Fe9Hf2Th (R3m, rhombohedral) by r2SCAN → total spin moment 19.58 μB per formula unit
Ca3La2Pb3 (P63/mcm, hexagonal) by r2SCAN → magnetic moment 0.00 μB per formula unit